First-principles data

compound; space group; theory; total magnetic moment per atom [Bohr magnetons per atom]
As2Be4KSi; No. 123; r²SCAN; 0.0
In2La5Zr; No. 123; r²SCAN+rVV10; 0.0